We ran r2SCAN+U+rVV10 on Nb2VO7 (Cc) and found that its formation energy from the elements is -2.79 eV/atom.